Calculated properties

| Crystal | Space group | Functional | Result |
|---|---|---|---|
| LaIr₂SnGe | P4/nmm | r2SCAN | Vzz(Ge) -4.35 ×10²¹ V/m²; η of the EFG at Ge 0.00; absolute value of eQV_zz/h at the germanium nucleus 20.6 MHz; highest NQR transition frequency for Ge 3.44 MHz |
| Sr₃ScIn₄ | P4/mmm | r2SCAN | Vzz(Sc) 1.97 ×10²¹ V/m²; η of the EFG at Sc 0.00; absolute value of eQV_zz/h at the scandium nucleus 10.5 MHz; highest NQR transition frequency for Sc 2.24 MHz |
| Sr₂MgCu₃Ga₄ | P4̄m2 | r2SCAN | Vzz(Sr) 2.86 ×10²¹ V/m²; η of the EFG at Sr 0.16; absolute value of eQV_zz/h at the strontium nucleus 21.1 MHz; highest NQR transition frequency for Sr 3.51 MHz; Vzz(Mg) -0.58 ×10²¹ V/m²; η of the EFG at Mg 0.00 |
| Li₂UV₂S₆ | C2/m | r2SCAN | Vzz(Li) -0.016 ×10²¹ V/m²; η of the EFG at Li 0.41; absolute value of eQV_zz/h at the lithium nucleus 0.015 MHz; highest NQR transition frequency for Li 0.008 MHz; Vzz(V) -3.29 ×10²¹ V/m²; η of the EFG at V 0.77 |
| Cs₃InAs₂ | Ibam | r2SCAN+rVV10 | Vzz(In) -0.99 ×10²¹ V/m²; η of the EFG at In 0.69; absolute value of eQV_zz/h at the indium nucleus 18.6 MHz; highest NQR transition frequency for In 2.97 MHz; Vzz(As) -16.4 ×10²¹ V/m²; η of the EFG at As 0.14 |
| C₁₁H₇ClN₄O | P1̄ | r2SCAN+rVV10 | Vzz(O) -15.1 ×10²¹ V/m²; η of the EFG at O 0.24; absolute value of eQV_zz/h at the oxygen nucleus 9.34 MHz; highest NQR transition frequency for O 2.77 MHz; Vzz(Cl) 34.7 ×10²¹ V/m²; η of the EFG at Cl 0.18 |
| SrBi₄Si₃O₁₃ | P6₃ | r2SCAN | Vzz(Sr) -6.51 ×10²¹ V/m²; η of the EFG at Sr 0.00; absolute value of eQV_zz/h at the strontium nucleus 48.0 MHz; highest NQR transition frequency for Sr 8.00 MHz; Vzz(Si) 1.84 ×10²¹ V/m²; η of the EFG at Si 0.31 |
| Y₃P₂Se | P3̄m1 | r2SCAN | Vzz(P) 0.51 ×10²¹ V/m²; η of the EFG at P 0.00; Vzz(Se) -0.06 ×10²¹ V/m²; η of the EFG at Se 0.00 |
| Mn₄CoGaN₂ | P6̄m2 | r2SCAN | Vzz(Co) -4.80 ×10²¹ V/m²; η of the EFG at Co 0.96; absolute value of eQV_zz/h at the cobalt nucleus 48.7 MHz; highest NQR transition frequency for Co 9.40 MHz; Vzz(Ga) -11.3 ×10²¹ V/m²; η of the EFG at Ga 0.25 |
| La2Au3Zn5 | Ibam | r2SCAN | Vzz(La) 4.98 ×10²¹ V/m²; absolute value of eQV_zz/h at the lanthanum nucleus 24.8 MHz; highest NQR transition frequency for La 5.32 MHz |
| BaAu₂Si | I4̄2d | r2SCAN | Vzz(Ba) 7.98 ×10²¹ V/m²; η of the EFG at Ba 0.00; absolute value of eQV_zz/h at the barium nucleus 45.5 MHz; highest NQR transition frequency for Ba 22.8 MHz; Vzz(Si) -1.51 ×10²¹ V/m²; η of the EFG at Si 0.00 |
| CrVS4 | P-6m2 | r2SCAN+rVV10 | Vzz(Cr) -5.18 ×10²¹ V/m²; η of the EFG at Cr 0.75; absolute value of eQV_zz/h at the chromium nucleus 18.8 MHz; highest NQR transition frequency for Cr 10.2 MHz; Vzz(V) -5.87 ×10²¹ V/m²; η of the EFG at V 0.02 |
| BaSr₂ZnO₄ | Cmcm | r2SCAN | Vzz(Ba) -4.42 ×10²¹ V/m²; η of the EFG at Ba 0.09; absolute value of eQV_zz/h at the barium nucleus 25.2 MHz; highest NQR transition frequency for Ba 12.6 MHz; Vzz(Sr) 1.47 ×10²¹ V/m²; η of the EFG at Sr 0.22 |
| YAg₄In | F4̄3m | r2SCAN | Vzz(Y) 0.00 ×10²¹ V/m²; Vzz(Ag) -9.74 ×10²¹ V/m²; η of the EFG at Ag 0.00; Vzz(In) 0.00 ×10²¹ V/m² |
| W₂MoTe₂Se₄ | P3m1 | r2SCAN+rVV10 | Vzz(Mo) -8.02 ×10²¹ V/m²; η of the EFG at Mo 0.00; absolute value of eQV_zz/h at the molybdenum nucleus 4.27 MHz; highest NQR transition frequency for Mo 1.28 MHz |
| Nb2VRh5 | Pbam | r2SCAN | Vzz(Nb) -1.16 ×10²¹ V/m²; η of the EFG at Nb 0.54; absolute value of eQV_zz/h at the niobium nucleus 8.99 MHz; highest NQR transition frequency for Nb 1.46 MHz; Vzz(V) -2.01 ×10²¹ V/m²; η of the EFG at V 0.87 |